Computed values

| compound | functional | separation between the metal and substrate slabs [Å] |
|---|---|---|
| HfSiO4(100) (zircon structure)–Au(001) interface | r2SCAN+rVV10 | 2.02 |
| Cu(001) on PdCoO2(01−12) (delafossite structure) | r2SCAN+rVV10 | 1.65 |
| Pt(001) on Al-ended LiAlO2(101) (γ-LiAlO2 structure) | r2SCAN+rVV10 | 1.75 |
| ZrO2(100) (polar orthorhombic hafnia structure)–CuAu(101) interface | r2SCAN+rVV10 | 1.98 |
| Ca-terminated CaZrO3(010) (orthorhombic perovskite structure)–Ir(001) interface | r2SCAN+rVV10 | 2.20 |
| GaN(10−10) (wurtzite structure)–RuAl(110) interface | r2SCAN+rVV10 | 2.02 |
| SrF2(111) (fluorite structure)–V(110) interface | r2SCAN+rVV10 | 2.23 |
| HfSiO4(100) (zircon structure)–Pt(001) interface | r2SCAN+rVV10 | 1.80 |
| SrO-terminated SrTiO3(001) (cubic perovskite structure)–NiAl(110) interface | r2SCAN+rVV10 | 2.51 |
| V2C(110) (ζ-Fe2N structure)–Pt(001) interface | r2SCAN+rVV10 | 1.20 |
| RhSi(001) (FeSi structure)–Rh(111) interface | r2SCAN+rVV10 | 1.86 |
| Ni(001) on BaO-ended BaZrO3(001) (cubic perovskite structure) | r2SCAN+rVV10 | 2.36 |
| LaScO3(100) (orthorhombic perovskite structure)–Ca(111) interface | r2SCAN+rVV10 | 1.66 |
| Pb(001) on Si2N2O(110) (sinoite structure) | r2SCAN+rVV10 | 2.13 |
| ZrO2(−111) (baddeleyite structure)–Rh(001) interface | r2SCAN+rVV10 | 1.52 |
| RuAl(110) on LiF(110) (rock salt structure) | r2SCAN+rVV10 | 2.41 |